Calculated properties

1. Nb6Mg3Ag (space group Amm2): PBEsol unit cell volume 369.1 Å³, number of formula units Z 2